Hf2ZnO (space group No. 63) was studied in r²SCAN, where its cell volume V equals 238.4 Å³ and its number of formula units Z equals 4.